First-principles data

Compound; Space group; Functional; Result
Hf₃Zr₃AlBi₂; P6̄2m; DFT-r2SCAN; "Im ε_inter at ħω = 3 eV 15; Im ε_inter at ħω = 5 eV 9.0"
Mg₈Zn₂Sn; C2/m; DFT-r2SCAN; "Im ε_inter at ħω = 3 eV 7.7; Im ε_inter at ħω = 5 eV 1.4"
Sc₆Rh₅Sn; Immm; DFT-r2SCAN; "Im ε_inter at ħω = 0.5 eV 144; Im ε_inter at ħω = 0.75 eV 58; Im ε_inter at ħω = 1 eV 27; Im ε_inter at ħω = 1.25 eV 16; Im ε_inter at ħω = 1.5 eV 12; Im ε_inter at ħω = 2 eV 7.0"
MgPd₆Sb; P4/mmm; DFT-r2SCAN; "Im ε_inter at ħω = 0.5 eV 35; Im ε_inter at ħω = 0.75 eV 38; Im ε_inter at ħω = 1 eV 47; Im ε_inter at ħω = 1.25 eV 56; Im ε_inter at ħω = 1.5 eV 35; Im ε_inter at ħω = 2 eV 24"
La3Al5; Cmcm; DFT-r2SCAN; "Im ε_inter at ħω = 3 eV 12; Im ε_inter at ħω = 5 eV 9.8"
BaPt₂In₅; Immm; DFT-r2SCAN; "Im ε_inter at ħω = 0.5 eV 25; Im ε_inter at ħω = 0.75 eV 35; Im ε_inter at ħω = 1 eV 38; Im ε_inter at ħω = 1.25 eV 38; Im ε_inter at ħω = 1.5 eV 42; Im ε_inter at ħω = 2 eV 19"
TiCoIr2; P4/mmm; DFT-r2SCAN; "Im ε_inter at ħω = 0.5 eV 85; Im ε_inter at ħω = 0.75 eV 58; Im ε_inter at ħω = 1 eV 40; Im ε_inter at ħω = 1.25 eV 31; Im ε_inter at ħω = 1.5 eV 32; Im ε_inter at ħω = 2 eV 29"
Hf₂Al; I4/mcm; DFT-r2SCAN; "Im ε_inter at ħω = 3 eV 13; Im ε_inter at ħω = 5 eV 7.7"
Ti₃Ir₂Pd; P4/mmm; DFT-r2SCAN; "Im ε_inter at ħω = 0.5 eV 57; Im ε_inter at ħω = 0.75 eV 61; Im ε_inter at ħω = 1 eV 41; Im ε_inter at ħω = 1.25 eV 31; Im ε_inter at ħω = 1.5 eV 23; Im ε_inter at ħω = 2 eV 20"
SnNb₄Se₈; C2/m; r²SCAN+rVV10; "Im ε_inter at ħω = 3 eV 13; Im ε_inter at ħω = 5 eV 12"
palladium ditelluride; Cmc2₁; r²SCAN+rVV10; "Im ε_inter at ħω = 0.5 eV 67; Im ε_inter at ħω = 0.75 eV 53; Im ε_inter at ħω = 1 eV 50; Im ε_inter at ħω = 1.25 eV 32; Im ε_inter at ħω = 1.5 eV 32; Im ε_inter at ħω = 2 eV 29"
silver bismuthate; R3̄; DFT-r2SCAN; "Im ε_inter at ħω = 3 eV 3.2; Im ε_inter at ħω = 5 eV 2.4"
Mo₂Ni₃Pt₄; C2/m; DFT-r2SCAN; "Im ε_inter at ħω = 3 eV 24; Im ε_inter at ħω = 5 eV 7.8"
TiNbPd; P3̄m1; DFT-r2SCAN; "Im ε_inter at ħω = 0.5 eV 86; Im ε_inter at ħω = 0.75 eV 63; Im ε_inter at ħω = 1 eV 61; Im ε_inter at ħω = 1.25 eV 54; Im ε_inter at ħω = 1.5 eV 44; Im ε_inter at ħω = 2 eV 32"
HfNb2Zn; P4/mmm; DFT-r2SCAN; "Im ε_inter at ħω = 0.5 eV 96; Im ε_inter at ħω = 0.75 eV 79; Im ε_inter at ħω = 1 eV 49; Im ε_inter at ħω = 1.25 eV 33; Im ε_inter at ħω = 1.5 eV 29; Im ε_inter at ħω = 2 eV 25"
Sr₂C₂At; C2/c; r²SCAN+rVV10; "Im ε_inter at ħω = 0.5 eV 2.3; Im ε_inter at ħω = 0.75 eV 8.0; Im ε_inter at ħω = 1 eV 3.8; Im ε_inter at ħω = 1.25 eV 2.6; Im ε_inter at ħω = 1.5 eV 2.0; Im ε_inter at ħω = 2 eV 2.7"
Ca₃Rh₂As₃; Cmcm; DFT-r2SCAN; "Im ε_inter at ħω = 3 eV 7.5; Im ε_inter at ħω = 5 eV 7.7"
Y4MgZnAl2; R-3m; DFT-r2SCAN; "Im ε_inter at ħω = 0.5 eV 15; Im ε_inter at ħω = 0.75 eV 21; Im ε_inter at ħω = 1 eV 13; Im ε_inter at ħω = 1.25 eV 24; Im ε_inter at ħω = 1.5 eV 29; Im ε_inter at ħω = 2 eV 25"
YbRh₂SiP; I4mm; DFT-r2SCAN; "Im ε_inter at ħω = 3 eV 10; Im ε_inter at ħω = 5 eV 6.1"
CaLa₂PdPt₂Sn₃; Amm2; DFT-r2SCAN; "Im ε_inter at ħω = 3 eV 12; Im ε_inter at ħω = 5 eV 7.7"
L10 MgIn; -; DFT-r2SCAN; "Im ε_inter at ħω = 0.5 eV 4.3; Im ε_inter at ħω = 0.75 eV 3.1; Im ε_inter at ħω = 1 eV 13; Im ε_inter at ħω = 1.25 eV 36; Im ε_inter at ħω = 1.5 eV 16; Im ε_inter at ħω = 2 eV 31"
AuCu3-type UIn₃; -; DFT-r2SCAN; "Im ε_inter at ħω = 0.5 eV 17; Im ε_inter at ħω = 0.75 eV 23; Im ε_inter at ħω = 1 eV 38; Im ε_inter at ħω = 1.25 eV 31; Im ε_inter at ħω = 1.5 eV 35; Im ε_inter at ħω = 2 eV 33"
Ag₅Zn₆Al; Immm; DFT-r2SCAN; "Im ε_inter at ħω = 3 eV 8.5; Im ε_inter at ħω = 5 eV 2.7"
BaGaAsF; P4/nmm; DFT-r2SCAN; "Im ε_inter at ħω = 0.5 eV 0.23; Im ε_inter at ħω = 0.75 eV 0.18; Im ε_inter at ħω = 1 eV 0.25; Im ε_inter at ħω = 1.25 eV 2.0; Im ε_inter at ħω = 1.5 eV 2.6; Im ε_inter at ħω = 2 eV 8.0"